Computed values

[r2SCAN] La4Pd12Au in Im-3m, no. 229, recoil-free γ-ray resonance absorption by gold-197: gold quadrupole splitting Δ = 0.00 mm/s